Computed values

[PBEsol] α-tungsten monocarbide, uniaxially strained by +3% along [11-20], zero transverse strain: density of states within about 0.2 eV of the Fermi level = 0.155 states/eV per atom, mean Fermi velocity = 5.184 10⁵ m/s, energy relative to the unstrained cell = 19.18 meV/atom, uniaxial stress, positive in tension = 19.54 GPa
[r²SCAN + SOC] ordered Hg0.8Cd0.2Te0.2Se0.8 (I-4m2, #119), free holes (remark: The undoped crystal's own electrons and holes change the coefficient by 10 μV/K or more up to 10¹⁹ per cm³ at 300 K, up to 10²⁰ at 600 K and up to 10²⁰ at 900 K, and the second set's often at heavier doping and lower temperature too. Those values, of which some even have their sign reversed, hang on the gap, and on giving electrons and holes the same relaxation time. r2SCAN can close a real gap): highest power factor over relaxation time (with a coefficient of at least 100 microvolt per K, 600 K) = 12 ×10¹⁰ W/(m K² s)
[r2SCAN] Al2Pt3Sr(11-21) (P6/mmm, #191), top layer Pt, then SrPt2Al2 and, on the other side, top layer SrPt2Al2, then Pt: mean surface energy = 1.39 J/m², mean tensile surface stress averaged over directions = 1.5 N/m
[HSE06] SrFeBP2O8(OH)2 (C2/c): calculated least direct gap = 3.92 eV